Computed values

PET-OMat-S (machine-learned potential) run on Pd-Ni compound PdNi7 (space group No. 12) finished: unit cell volume = 182.5 Å³, number of formula units Z = 2
PBEsol run on HfZr2TiN4 (space group P4/mmm) finished: unit cell volume = 89.38 Å³, number of formula units Z = 1
PBE run on Sn2Si4CGe5 (space group No. 156) finished: unit cell volume = 268.6 Å³, number of atoms in the cell = 12
r2SCAN run on ScWTcOs (space group Pmma) finished: unit cell volume (8 atoms) = 126.5 Å³
OFR2 run on Heusler Ni2MnSn finished: unit cell volume (16 atoms) = 213.8 Å³, volume per atom = 13.36 Å³
PBEsol run on SrMgNI (space group No. 164) finished: unit cell volume = 171.0 Å³, number of formula units Z = 2
PBE run on ordered PdGe0.5Si0.5 (space group No. 31) finished: unit cell volume (8 atoms) = 126.6 Å³, volume per atom = 15.82 Å³
HISS run on LaOs2Si2 (lanthanum osmium silicide) (space group No. 139) finished: unit cell volume = 176.6 Å³, number of formula units Z = 2, volume per atom = 17.66 Å³
r²SCAN+rVV10 run on YB3O6 (space group No. 1) finished: unit cell volume = 110.1 Å³, number of atoms in the cell = 10
PBEsol run on Ba3ZrTi2O9 (barium zirconium titanium oxide) (space group No. 25) finished: unit cell volume = 201.2 Å³, number of formula units Z = 1
PBEsol run on V-Mn-Ni compound V2MnNi (space group No. 123) finished: unit cell volume (Z = 1) = 46.30 Å³
LAK run on CaY2CrO6 (calcium yttrium chromium oxide) (space group No. 148) finished: unit cell volume (hexagonal axes, 30 atoms) = 389.5 Å³
MACE-MPA-0 (machine-learned potential) run on Mg5Au4Ge (space group P4/mmm) finished: unit cell volume = 182.3 Å³, number of formula units Z = 1
r2SCAN run on AlZrTe (aluminum zirconium telluride) (space group No. 129) finished: unit cell volume = 138.3 Å³, number of formula units Z = 2, volume per atom = 23.04 Å³
PBEsol run on ordered Hf0.5Zr0.5Si0.5Ge0.5 (space group No. 6) finished: unit cell volume = 139.7 Å³, number of atoms in the cell = 8
r2SCAN run on Ca-Y-Li-Pb compound CaYLi2Pb2 (space group No. 12) finished: unit cell volume (12 atoms) = 300.7 Å³
r²SCANh run on Ti2ON2 (space group No. 12) finished: unit cell volume (Z = 4) = 216.4 Å³
PBEsol run on BeZnGeSiAs4 (space group No. 82) finished: unit cell volume = 327.4 Å³, number of atoms in the cell = 16
vdW-DF2 run on half-Heusler MnNiSb finished: unit cell volume (12 atoms) = 226.3 Å³
PBEsol run on La2ThAlC (lanthanum thorium aluminum carbide) (space group No. 123) finished: unit cell volume = 131.3 Å³, number of atoms in the cell = 5
PBEsol run on TaNi6Tl (space group P4/mmm) finished: unit cell volume (8 atoms) = 99.10 Å³
SevenNet-l3i5 (machine-learned potential) run on Ru-Pt-Al compound Ru2PtAl3 (space group No. 123) finished: unit cell volume (6 atoms) = 82.85 Å³
r²SCAN+rVV10 run on Cu3Mg3HgSbO8 (space group No. 166) finished: unit cell volume (hexagonal axes, Z = 3) = 575.0 Å³
r2SCAN run on V-Ru-Au compound VRuAu2 (space group No. 123) (remark: doubtful) finished: unit cell volume (Z = 1) = 62.25 Å³
PBEsol run on Zr3NiAuCuAl3 (space group No. 174) finished: unit cell volume (Z = 1) = 149.9 Å³
PET-OMat-S+D3(BJ) (machine-learned potential) run on HfSnO4 (hafnium tin oxide) (space group No. 13) finished: unit cell volume (Z = 2) = 146.8 Å³
rSCAN run on B2 HfRu (space group No. 221) finished: unit cell volume = 33.46 Å³, number of formula units Z = 1
r2SCAN run on TaAs (tantalum arsenide) (space group No. 216) finished: unit cell volume (Z = 4) = 191.5 Å³
rev-vdW-DF2 run on Sc-Ru-Sn compound Sc2Ru3Sn (space group No. 65) finished: unit cell volume (Z = 2) = 194.9 Å³, volume per atom = 16.24 Å³
PBEsol run on Ir2Ni (space group I4/mmm) finished: unit cell volume (Z = 2) = 77.60 Å³
r2SCAN run on Pt-Sn compound Pt2Sn3 (space group No. 194) finished: unit cell volume (10 atoms) = 216.3 Å³
r²SCAN+U run on β-MnO2 (space group No. 136) finished: unit cell volume (Z = 2) = 55.44 Å³